DFT results

| formula | symmetry | case | theory | remark | result |
|---|---|---|---|---|---|
| ZrPdSb | Pnma | - | r²SCAN | - | B0 139 GPa |
| CdIr2Sn2 | P-3m1 | +3% equibiaxial strain in (0001), other strain components zero | r²SCAN | without LO-TO splitting | highest-frequency Γ mode without LO–TO splitting 177 cm-1 |
| SrRh2SiAs | I4mm | neutral H interstitial defect, 25 atoms per supercell, pure elements as reference | r²SCAN | - | defect formation enthalpy ΔHf 0.54 eV |
| ScSiSe3 | R-3 | - | r²SCAN+rVV10 | - | mean Bader atomic volume of scandium 11.0 Å^3; mean Bader atomic volume of silicon 10.4 Å^3; mean Bader atomic volume of selenium 33.4 Å^3 |
| RbCaBi | P4/nmm | - | r²SCAN+rVV10 | - | energy separation ΔE to the next valence band 0.05 eV |
| NbNiAl2 | P4/mmm | (110) face, 8.0 Å thick layer | PBEsol | - | electron work function 4.43 eV |
| β-Ga1.5Al0.5O3/β-In0.5Al1.5O3, (010) orientation, at the in-plane lattice constant of β-Ga2O3 | - | - | a dielectric-dependent hybrid + SOC | - | CBO (β-In0.5Al1.5O3 relative to β-Ga1.5Al0.5O3) 0.335 eV; calculated Eg(β-Ga1.5Al0.5O3) 5.440 eV; calculated Eg(β-In0.5Al1.5O3) 6.079 eV |
| Sb2TeSe2 | Pnma | - | r²SCAN+rVV10 | - | DOS effective mass md* of the conduction band 0.78 mₑ; effective DOS Nc (T = 300 K) 1.7e+19 per cm³; energy separation to the next conduction band 0.00 eV; hole eff. mass 0.16 mₑ; DOS effective mass m*_DOS (holes) 0.31 mₑ; effective density of states in the valence band at 300 K 4.4e+18 per cm³ |
| ZnInRhO4 | Imma | for T = 300 K | r²SCAN | - | cubic force at classical thermal amplitudes (% of harmonic) 16; four-phonon percentage of the total scattering rate of heat-carrying phonons 5; tunnelling contribution as a percentage of thermal conductivity 1 |
| Cs2SrMnBr6 | P-3m1 | - | r²SCAN+U+rVV10 | - | hole effective mass in the ab plane 1.4 mₑ |
| VSn2PtS8 | P-3m1 | spin-polarized, FM | vdW-DF | - | calculated bandgap energy 0.00 eV |
| LaMgCd2 | Fm-3m | - | r²SCAN | - | ε″ (interband, 3 eV) 10; ε″ (interband, 5 eV) 5.3 |